Computed values

| crystal | symmetry | theory | result |
|---|---|---|---|
| Y4PSe3 | Cmmm | DFT (r2SCAN) | elastic tensor component C44 33.6 GPa; elastic tensor component C55 85.0 GPa; elastic tensor component C66 32.7 GPa |
| Ru5GaAl4 | P4/mmm, #123 | DFT (r2SCAN) | elastic tensor component C11 345 GPa; elastic tensor component C12 162 GPa; elastic tensor component C13 163 GPa; elastic tensor component C33 345 GPa; elastic tensor component C44 135 GPa; elastic tensor component C66 134 GPa |
| TiIrSe4 | C2/m | r2SCAN+rVV10 | elastic tensor component C11 40.9 GPa; elastic tensor component C12 27.6 GPa; elastic tensor component C13 26.2 GPa; elastic tensor component C22 134 GPa; elastic tensor component C23 17.9 GPa; elastic tensor component C33 113 GPa |
| Y3Cu2Si4 | C2/m, #12 | DFT (r2SCAN) | elastic tensor component C11 185 GPa; elastic tensor component C12 62.0 GPa; elastic tensor component C13 51.5 GPa; elastic tensor component C22 215 GPa; elastic tensor component C23 67.5 GPa; elastic tensor component C33 203 GPa |
| La2AuGe3 | C2/m, #12 | DFT (r2SCAN) | elastic tensor component C11 104 GPa; elastic tensor component C12 51.4 GPa; elastic tensor component C13 49.7 GPa; elastic tensor component C22 166 GPa; elastic tensor component C23 51.9 GPa; elastic tensor component C33 171 GPa |
| ZrNiCuZn | F-43m, #216 | DFT (r2SCAN) | elastic tensor component C11 188 GPa; elastic tensor component C12 127 GPa; elastic tensor component C44 33.2 GPa |
| La4Ag3Ga | P4/mmm, #123 | DFT (r2SCAN) | elastic tensor component C11 70.5 GPa; elastic tensor component C12 45.0 GPa; elastic tensor component C13 46.8 GPa; elastic tensor component C33 71.4 GPa; elastic tensor component C44 24.2 GPa; elastic tensor component C66 27.7 GPa |
| Lu15YO24 | C2, #5 | DFT (r2SCAN) | elastic tensor component C46 -0.1 GPa |
| K3Lu(PO4)2 | P21/m | DFT (r2SCAN) | elastic tensor component C11 65.6 GPa; elastic tensor component C12 27.7 GPa; elastic tensor component C13 18.9 GPa; elastic tensor component C22 153 GPa; elastic tensor component C23 32.5 GPa; elastic tensor component C33 116 GPa |
| Sc4NSe2S | P2/m, #10 | DFT (r2SCAN) | elastic tensor component C11 201 GPa; elastic tensor component C12 52.6 GPa; elastic tensor component C13 65.4 GPa; elastic tensor component C22 212 GPa; elastic tensor component C23 65.6 GPa; elastic tensor component C33 203 GPa |
| Ag2MnSb2S6 | C2/m, #12 | DFT (r2SCAN) | elastic tensor component C44 13.8 GPa; elastic tensor component C55 20.4 GPa; elastic tensor component C66 31.0 GPa; elastic tensor component C15 -0.2 GPa; elastic tensor component C25 2.8 GPa; elastic tensor component C35 5.3 GPa |
| Zn3MnTe4 | P-43m, #215 | r2SCAN+rVV10 | elastic tensor component C11 66.8 GPa; elastic tensor component C12 40.3 GPa; elastic tensor component C44 27.5 GPa |
| LaNi2Zn9 | I4_1/amd, #141 | DFT (r2SCAN) | elastic tensor component C11 160 GPa; elastic tensor component C12 95.2 GPa; elastic tensor component C13 58.4 GPa; elastic tensor component C33 187 GPa; elastic tensor component C44 43.3 GPa; elastic tensor component C66 45.7 GPa |
| C7H5LaO7S | P-1, #2 | r2SCAN+rVV10 | elastic tensor component C24 4.1 GPa; elastic tensor component C25 3.7 GPa; elastic tensor component C26 -1.7 GPa; elastic tensor component C34 8.5 GPa; elastic tensor component C35 15.5 GPa; elastic tensor component C36 7.5 GPa |
| InGa4S7 | Pmn2_1, #31 | r2SCAN+rVV10 | elastic tensor component C44 13.5 GPa; elastic tensor component C55 18.0 GPa; elastic tensor component C66 15.1 GPa |
| Ni3Pt2Cu2 | C2/m | DFT (r2SCAN) | elastic tensor component C44 89.8 GPa; elastic tensor component C55 62.2 GPa; elastic tensor component C66 108 GPa; elastic tensor component C15 -37.9 GPa; elastic tensor component C25 0.9 GPa; elastic tensor component C35 37.7 GPa |